## ZrCoGa (space group P-62m), (10-10) surface, 13.9 Å film
r²SCAN results
E_surf: 2.03 J/m2

## tetragonal LuOI (space group P4/nmm, #129)
optB86b-vdW results
formation energy per atom: -2.76 eV atom⁻¹

## tetragonal CoPtP (space group P4/nmm, #129)
r²SCAN results
ratio of absorption cross-section to particle volume for a small sphere suspended in water at wavelengths of 400 to 700 nm: 13 μm²/μm³
ratio of absorption cross-section to particle volume for a small sphere suspended in water at wavelengths of 700 to 1350 nm: 5.7 μm²/μm³

## rhombohedral Ti₃Ru₄Si (space group R3̄m, #166), (101̄0) facet
r²SCAN results
E_surf: 3.00 J/m2